AgAuIn4 (P4/mmm) / WC / ΔE_f -0.09 eV/atom